niobium arsenide (P6$_3$/mmc) was studied in r2SCAN meta-GGA, where its E$_{form}$ equals -0.72 eV atom⁻¹.
Within r2SCAN meta-GGA, Cr$_2$Mo (Cmcm) is found to have an E$_{form}$ of 0.15 eV atom⁻¹.
Within HSE06 hybrid DFT, LaGeAl (P$\bar{6}$m2) is found to have an E$_{form}$ of -0.82 eV atom⁻¹.
YIrTe (F-43m) was studied in r2SCAN+rVV10, where its E$_{form}$ equals -1.00 eV atom⁻¹.
Within r2SCAN meta-GGA, CrMo$_2$ (P$\bar{3}$m1) is found to have an E$_{form}$ of 0.11 eV atom⁻¹.
In$_4$GaAs$_4$Bi (R3m) was studied in DFT-LDA (remark: doubtful: it includes the strain energy of another functional's geometry), where its E$_{form}$ equals -0.15 eV atom⁻¹.
Within r2SCAN+rVV10, HgRbCsBr$_4$ (P2$_1$/m) is found to have an E$_{form}$ of -1.41 eV atom⁻¹.
Cr$_2$V$_2$C$_3$ (C2/m) was studied in r2SCAN meta-GGA, where its E$_{form}$ equals -0.31 eV atom⁻¹.
GaSb$_3$SeTe$_5$ (Pm) was studied in HSE06+D3(BJ), where its E$_{form}$ equals -0.18 eV atom⁻¹.
Within r2SCAN meta-GGA, CsNa2TcO4 (I-42m) is found to have an E$_{form}$ of -1.72 eV atom⁻¹.
Within r2SCAN meta-GGA, TiCr3Al2C2 (P3m1) is found to have an E$_{form}$ of -0.28 eV atom⁻¹.
Within HSE06 hybrid DFT, PtAg$_2$Sr$_2$O$_2$Se$_2$ (I4/mmm) (remark: doubtful: it includes the strain energy of another functional's geometry) is found to have an E$_{form}$ of -1.26 eV atom⁻¹.